DFT results

We ran r²SCAN on Ir₂CrTi₃ in Cmmm, #65 and found that its K0 is 228 GPa.
When W₂Ta₅ in R3̄m, #166 is calculated with GGA-PBEsol, the K0 is 236 GPa.
We ran r²SCAN on Pt₃Fe₃V₂ in Pmmm, #47 and found that its K0 is 190 GPa.
When Mn3Ir in Cmcm is calculated with r²SCAN, the K0 is 138 GPa.
We ran r²SCAN on filled skutterudite Ru₄CeP₁₂ and found that its K0 is 174 GPa.
When YMnAl11 in C2/m is calculated with r²SCAN, the K0 is 87 GPa.
We ran r²SCAN on RuCuNiPt in Imm2, #44 and found that its K0 is 242 GPa.
When CuZr in Pm3̄m, #221 is calculated with r²SCAN, the K0 is 126 GPa. Experiment gives CuZr (amorphous) a bulk modulus of 101.2 GPa (metallic glass).
We ran r²SCAN+rVV10 on Sr2TeS in P4/mmm and found that its K0 is 43 GPa.
When Mn₂TaGe in P4/mmm, #123 is calculated with SevenNet-0 (machine-learned potential) (remark: doubtful: it relaxed to a cell whose proportions differ from the given one's by over 8%), the K0 is 197 GPa.
We ran r²SCAN on Pt₂RhMg₆ in P3̄m1, #164 and found that its K0 is 86 GPa.
We ran r²SCAN on CuB2O4 in I-42d and found that its K0 is 190 GPa.
We ran HISS on SrSiAsP in I212121 and found that its K0 is 57 GPa.
We ran r²SCAN on Ti₃Bi₄O₁₂ in Cc, #9 and found that its K0 is 83 GPa.
We ran r²SCAN on NiCaNaH₆ in F4̄3m, #216 and found that its K0 is 46 GPa.
We ran PET-OMat-S (machine-learned potential) on HgSn2Se3 in I4/mmm and found that its K0 is 45 GPa.